First-principles data

With r2SCAN+U, we obtain for MoGaO₃ [P6₃/mmc] a shear elastic modulus of 79 GPa and an E of 210 GPa.